First-principles data

cubic HfSr6O8 [Fm-3m, cubic], n-type carriers | HSE06 with spin–orbit coupling | Seebeck coefficient at 900 K and a carrier concentration of 1e+18 cm⁻³ -570 μV K⁻¹ | Seebeck coefficient at 900 K and a carrier concentration of 1e+19 cm⁻³ -374 μV K⁻¹ | Seebeck coefficient at 900 K and a carrier concentration of 1e+20 cm⁻³ -201 μV K⁻¹ | Seebeck coefficient at 900 K and a carrier concentration of 1e+21 cm⁻³ -114 μV K⁻¹
monoclinic CsLi2O3H3 [P21/m, monoclinic], holes | HSE06 with spin–orbit coupling (remark: The holes are so heavy that they may hop rather than move in bands, which the calculation assumes) | peak thermoelectric power factor per relaxation time at 300 K 14 ×10¹⁰ W/(m K² s) | peak thermoelectric power factor per relaxation time at 600 K 16 ×10¹⁰ W/(m K² s) | peak thermoelectric power factor per relaxation time at 900 K 15 ×10¹⁰ W/(m K² s)
cubic Hf3MgN4 [Pm-3m, cubic] | GGA-PBEsol | shear modulus μ 189 GPa | modulus of elasticity 457 GPa
BaPtAu3 [P63/mmc] | r2SCAN meta-GGA (remark: metallic, and in good metals electrons carry most of the heat) | B/G 4.81 | longitudinal sound velocity 3.00 km/s | shear sound velocity 1.21 km/s | average sound speed v_avg 1.37 km/s | Debye temperature 143 K | minimum lattice contribution to the thermal conductivity 0.37 W m-1 K-1
Ba2SnO4 (001) (I4/mmm)/SrSe (100) (Fm-3m) junction | r2SCAN+rVV10 with HSE06 band edges | hole barrier from Ba2SnO4 into SrSe -0.782 eV | electron barrier from SrSe into Ba2SnO4 0.700 eV
orthorhombic GaMoGe [Fdd2, orthorhombic] | r2SCAN meta-GGA | main component V_zz of the EFG tensor at Mo -5.00 ×10²¹ V/m² | EFG asymmetry parameter η at the Mo site 0.69 | absolute value of the nuclear quadrupole coupling constant of molybdenum 2.66 MHz | highest pure quadrupole resonance frequency of molybdenum 0.740 MHz | main component V_zz of the EFG tensor at Ga -7.31 ×10²¹ V/m² | EFG asymmetry parameter η at the Ga site 0.22
tetragonal TaRb2SeCl5 [I4mm, tetragonal] | r2SCAN+rVV10 | E_f -1.88 eV per atom
orthorhombic SrRa2S3 [Immm, orthorhombic] | HSE06 hybrid DFT | ρ 5.315 g/cc | average distance from each atom to its closest neighbor 3.145 Å | length of lattice vector a 4.513 Å | b 6.449 Å | cell length c 13.65 Å | mean distance between the radium site and the 6 closest atoms 3.256 Å
monoclinic Zn3Au2Pd4 [C2/m, monoclinic] | r2SCAN meta-GGA | abs. cross section per particle volume (small sphere in water, 400–700 nm) 24 μm²/μm³ | abs. cross section per particle volume (small sphere in water, 700–1350 nm) 4.5 μm²/μm³
orthorhombic fluorine [Cmce, orthorhombic], at a pressure of 3 GPa | PBEsol+D3(BJ) | wavenumber of the lowest-lying optical phonon at the Brillouin zone centre (negative if imaginary) 95.82 cm^-1
FrLuO2 [P63/mmc] | r2SCAN meta-GGA | ab-plane hole mass 2.4 mₑ | m_h* along c 0.62 mₑ
monoclinic Co7RuTa4 [P2/m, monoclinic], (001) plane strained biaxially by +1.2% | GGA-PBEsol | average DOS within approximately ±0.4 eV of the Fermi level 1.409 states/eV per atom | DOS spin polarization near E_F -9.68 % | largest local magnetic moment (spin contribution) 0.443 μB | E_strain 4.286 meV/atom | direction-averaged in-plane stress σ_ip (positive for tension) 4.810 GPa
orthorhombic BaAgCs2Br5 [Cmc21, orthorhombic] | r2SCAN+rVV10 | m_h* along c 1.2 mₑ | hole eff. mass (a direction) 1.3 mₑ
monoclinic Ga5AgTe8 [C2, monoclinic], holes | r2SCAN with spin–orbit coupling (remark: The undoped crystal's own electrons and holes change the coefficient by 10 μV/K or more up to 10¹⁸ per cm³ at 300 K, up to 10¹⁹ at 600 K and up to 10²⁰ at 900 K, and the second set's often at heavier doping and lower temperature too. Those values, of which some even have their sign reversed, hang on the gap, and on giving electrons and holes the same relaxation time. r2SCAN usually makes a gap too narrow. HSE06 gives these bands a gap of 0.56 eV) | maximum S²σ/τ at 300 K for abs(S) ≥ 100 μV/K 6.2 ×10¹⁰ W/(m K² s)
monoclinic Au5Pd5Fe2 [C2/m, monoclinic] | r2SCAN meta-GGA | largest local spin moment inside an integration sphere 3.55 μB
rhombohedral Ag3Mg4Ge [R-3m, rhombohedral] | PET-MAD-S 1.6 (machine-learned potential) | V/N 18.0 Å3/atom
monoclinic In2ScBN4 [C2/m, monoclinic] | r2SCAN meta-GGA | mean distance between the boron site and the 6 closest atoms 2.092 Å
tetragonal YLaSr2 [P4mm, tetragonal] | r2SCAN meta-GGA | spectral width of the hyperbolic regime 0.00 eV | average imaginary part of the interband relative permittivity (800–2500 nm) 34
La3ZnAlS7 [P63], La on Zn's site | r2SCAN with HSE06 band edges | N_unpaired (q = +1) 0.00 | N_unpaired (q = 0) 1 | N_unpaired (q = -1) 0.00 | N_unpaired (q = -2) 1
monoclinic VHf2S4 [C2/m, monoclinic] | r2SCAN meta-GGA | avg. Bader vol. (Hf) 12.8 Å^3 | avg. Bader vol. (V) 10.7 Å^3 | avg. Bader vol. (S) 23.6 Å^3
hexagonal CeRaN2 [P63/mmc, hexagonal] | r2SCAN meta-GGA | first-neighbor distance r(Ce–N) 2.46 Å | first-neighbor distance r(Ra–N) 2.95 Å
YTiCu2 [P4/mmm] | HSE12s | magnetic moment 0.35 μB per atom
pyrite-type ruthenium disulfide [Pa-3, cubic], at a pressure of 6 GPa | PET-OMAD-S (machine-learned potential) | longitudinal acoustic velocity (polycrystalline average) 7.644 km/s | shear sound speed (polycrystalline) 4.433 km/s | Debye temperature from elastic constants 607.5 K
post-perovskite calcium stannate | GGA-PBEsol (remark: without LO-TO splitting) | ω_max(Γ) 667 cm^-1